DFT results

## YScZrO5 (P1, #1)
r2SCAN results
unit cell volume (32 atoms): 403.8 Å³

## CuHg2InSe4 (Cm)
r2SCAN results
unit cell volume (16 atoms): 431.0 Å³

## Al5N4P (Imm2)
r2SCAN results
unit cell volume (20 atoms): 239.2 Å³

## Cs3TlF4 (I4/mmm, #139)
r2SCAN+rVV10 results
unit cell volume (Z = 2): 399.8 Å³

## La3Th (Pmmm)
r2SCAN results
unit cell volume: 141.4 Å³
number of atoms in the cell: 4

## Fe3Co (Cmmm, #65)
MACE-MPA-0 (machine-learned potential) results
unit cell volume (Z = 2): 93.93 Å³
volume per atom: 11.74 Å³

## ZrV4W (F-43m, #216)
PBEsol results
unit cell volume: 355.8 Å³
number of formula units Z: 4

## hexagonal diamond Si (P6_3/mmc, #194)
r2SCAN results
unit cell volume (4 atoms): 80.46 Å³
volume per atom: 20.11 Å³

## Li2SnTe3 (C2/m)
r2SCAN+rVV10 results
unit cell volume: 638.4 Å³
number of atoms in the cell: 24

## Ag4ZrS4 (P-43m, #215)
HSEsol results
unit cell volume (Z = 1): 183.7 Å³

## K2PtI4Br2 (I4/mmm)
r2SCAN+rVV10 results
unit cell volume (Z = 2): 633.4 Å³

## Sc2Ti2O7 (Fd-3m)
PBEsol results
unit cell volume (88 atoms): 926.2 Å³